Simulation summary

NiNa₂RbO₂(100) slab in I4/mmm, slab thickness = 9.3 Å by HSE06 hybrid DFT -> surface electron affinity 1.53 eV
Ag2BiO3 in Pnn2, electrons by HSE06 with spin–orbit coupling -> highest power factor over relaxation time (300 K) 8.8 ×10¹⁰ W/(m K² s), highest power factor over relaxation time (600 K) 13 ×10¹⁰ W/(m K² s), highest power factor over relaxation time (900 K) 14 ×10¹⁰ W/(m K² s)
SrMnF4 in I41/a by r2SCAN+U -> hole mass (in the ab plane) 22 m_e, hole mass (along c) 48 m_e
TeSe2 in P21 by r2SCAN+rVV10 and r2SCAN (remark: signs depend on the cell's orientation) -> piezoelectric stress coefficient (e14) 0.08 C/m², piezoelectric stress coefficient (e16) 0.18 C/m², piezoelectric stress coefficient (e21) 0.69 C/m², piezoelectric stress coefficient (e22) 1.95 C/m², piezoelectric stress coefficient (e23) -0.23 C/m², piezoelectric stress coefficient (e25) -0.06 C/m²
Li4CrO4 in Cmcm by r2SCAN+U -> mean Bader charge (Li) 0.89 e, mean Bader charge (Cr) 1.97 e, mean Bader charge (O) -1.38 e
TaTe₄ in P4/mcc by r2SCAN meta-GGA -> bulk modulus 38 GPa
GaLiSe₂ in Pna2₁, structure from r2SCAN relaxation by B3LYP -> computed least direct gap 3.48 eV [lab value: band gap 3.34 eV (single crystal, 298 K)]
PuAgTlCl₆ in P3̄1c by r2SCAN+rVV10 shifted to the HSE06 gap -> refractive index at long wavelengths 1.99, electronic permittivity 3.94, refractive index at 589 nm 1.89, birefringence at long wavelengths 0.085, birefringence at 589 nm 0.151, onset of direct absorption at 1 per μm 1.55 eV
CdRh2O4 in Fd-3m by a model fitted to full electron-phonon transport (PBEsol, on bands fitted to HSE06's) -> best power factor with electrons, as a mean over directions, by a model fitted to full matrix elements 36 μW/(cm K²)
siliceous ferrierite (SiO₂) in Immm by r2SCAN meta-GGA -> energy above hull 19 meV/atom, cohesive energy 6.45 eV/atom, density 1.77 g/cm³ [lab value: SiO2 (quartz, P3121): cohesive energy 446 kcal/mol, or 6.45 eV per atom (298 K); SiO2 (γ-tridymite (orthorhombic)): density 2.26 g/cm³ (293 K)]
VNaFr₂Cl₆ in Fm3̄m by r2SCAN+U+rVV10 -> energy above hull 0.0 meV/atom, density 4.39 g/cm³, formation energy with spin-orbit coupling -1.993 eV/atom
Ir₂Rh₅Fe in I4/mmm by r2SCAN meta-GGA -> log moment slope with log volume 0.57, hydrostatic bulk modulus 278 GPa
Rh₈MgCa₃ in R3m by r2SCAN meta-GGA -> width of hyperbolic range 0.00 eV, mean interband ε2 from 800 to 2500 nm 55
YSc5Zn4 in P4/mmm by r2SCAN meta-GGA -> interband ε2 (0.5 eV) 78, interband ε2 (0.75 eV) 24, interband ε2 (1 eV) 18, interband ε2 (1.25 eV) 19, interband ε2 (1.5 eV) 18, interband ε2 (2 eV) 14
Al₆GaCu₁₀ in P3̄1m by r2SCAN meta-GGA -> quadrupole coupling size (Al) 5.71 MHz, highest NQR line (Al) 1.66 MHz
L21 PbMnRh₂ by r2SCAN meta-GGA -> magnetic moment 1.26 μB/atom [lab value: saturation moment per atom 1.03 μB (L2_1)]
W₂InCuSe₈ in C2/c by DFT (PBEsol) -> volume 22.4 Å³/atom
CuAg₈(001) slab in P1̄, slab thickness = 18.3 Å by r2SCAN+D3(BJ)-ATM (remark: doubtful: it includes the strain energy of another functional's geometry) -> surface energy 1.30 J/m2
BaSb₂Se₄ in Cc by r2SCAN+rVV10 -> computed band gap 1.59 eV
PdSnTe3 in P21/m by r2SCAN+rVV10 -> absorption of a small sphere in water (400 to 700 nm) 19 μm²/μm³, absorption of a small sphere in water (700 to 1350 nm) 4.8 μm²/μm³
W₇Ta in R3̄m, neutral Bᵢ, tungsten-rich, 32 atoms/cell by TM (remark: doubtful: it includes the strain energy of another functional's geometry) -> formation energy 2.03 eV
SnIn₂O₄ in P2₁2₁2₁ by r2SCAN+rVV10 -> density 7.22 g/cm³, energy above competing phases 118 meV/atom, cohesive energy 4.54 eV/atom
InPd₄La₂Ge₃ in P4̄m2 by r2SCAN meta-GGA -> quadrupole coupling size (In) 203 MHz, highest NQR line (In) 33.8 MHz
SnCuCa in Imm2 by r2SCAN meta-GGA -> resistivity times mean free path along worst axis 43.9 ×10⁻¹⁶ Ω m²